First-principles data

formula, symmetry, theory, remark, result
Ir2SrP2, P3221, r²SCAN, -, magnetic moment 0.00 μB per formula unit
Ag2S, P4212, r2SCAN+D4, -, net moment 0.00 μB/formula unit
MnTl6I8, P-31m, r2SCAN+U+rVV10, -, magnetic moment per formula unit 5.00 μB
LaIrNbO6, P-31c, MS-B86bl, another spin order may be lower, net moment per formula unit 1.00 μB
Ca23HgSb8B8O24, P1, r2SCANh, -, total spin moment 0.00 μB/formula unit
SnVSe4, P-3m1, r2SCAN+rVV10, another spin order may be lower, magnetic moment per formula unit 1.09 μB
MnZnSnO4, Pnma, r²SCAN, -, magnetic moment 0.00 μB/formula unit
PdCaH, P213, GGA-PBEsol, -, total spin moment 0.00 μB/formula unit
SrAlP2O8, P-3m1, r²SCAN, -, total spin moment per formula unit 0.99 μB
PdAg2Cl4, Cmce, r2SCAN+rVV10, -, net magnetisation per formula unit 0.00 μ_B
Cu3Zr4Ge8, P-42m, r²SCAN, -, magnetic moment 0.00 μB per formula unit
orthorhombic TiGdO3, -, r²SCAN, -, magnetic moment 6.0 μB/formula unit
NbMoCo3Al3, Pmm2, HSE, another spin order may be lower, M_tot 5.64 μB per formula unit
Cr4TlLiO9, C2/m, PBE+U, another spin order may be lower, net moment per formula unit 8.00 μB
Li4NbSe2Cl3, P-6m2, HSE06+D3, -, magnetic moment 0.00 μB/formula unit
Cu3Rh4O8, C2/m, r²SCAN, -, net magnetic moment 0.99 μB per formula unit
Y7Zr8TaN16, P-1, r²SCAN, -, net magnetic moment 0.00 μB per formula unit
Zn4H2SCl4, Cmc21, HSE, -, total magnetic moment 0.00 μB/formula unit
Ba8K4SbAs3O4, P1, r2SCAN+rVV10, -, magnetic moment 0.00 μB per formula unit
Nb3SBr6Cl, P3m1, r2SCAN+rVV10, -, net moment 0.00 μB/formula unit
Ti2Li6B6F5, R-3m, GGA-PBE, -, total magnetic moment 0.00 μB/formula unit
VHfO4, I41md, revPBE, -, total magnetic moment 1.00 μB/formula unit
CoIrCuAl, I-4m2, r²SCAN, another spin order may be lower, total spin moment per formula unit 2.19 μB
Rh3Co2Sr, P6/mmm, r²SCAN, -, magnetic moment 0.00 μB/formula unit